Calculated properties

[r²SCAN] LaY3 (#194): electrons outside the atoms per formula unit = 0.10
[r²SCAN] Sc12FeAl3 (#65): electrons outside the atoms per formula unit = 1.58
[r2SCAN+rVV10] CaLaCo (#12): electrons outside the atoms per formula unit = 0.08
[r²SCAN] Sc6CoCu (I4/mmm): electrons outside the atoms per formula unit = 0.22
[r²SCAN] CaY2Co (#123): electrons outside the atoms per formula unit = 0.13
[r²SCAN] Sc3As (#82): electrons outside the atoms per formula unit = 0.02
[r²SCAN] Be (#194): electrons outside the atoms per formula unit = 1.27
[r²SCAN] Ca2LaY (#99): electrons outside the atoms per formula unit = 0.14
[r2SCAN+rVV10] Sr2RhN (#123): electrons outside the atoms per formula unit = 0.16
[r2SCAN+rVV10] Ba8Pt3S (R-3m): electrons outside the atoms per formula unit = 0.19
[r²SCAN] La3O3Se (#148): electrons outside the atoms per formula unit = 0.23
[r²SCAN] Sc13Sn2 (P-1): electrons outside the atoms per formula unit = 0.88
[r²SCAN] Sc3IrO (#63): electrons outside the atoms per formula unit = 0.10
[r²SCAN] Y8CP3S3 (#166): electrons outside the atoms per formula unit = 0.03
[r²SCAN] Zr4RhCu (#123): electrons outside the atoms per formula unit = 0.36
[r²SCAN] Ba3Sr6Mg (P21/m): electrons outside the atoms per formula unit = 0.36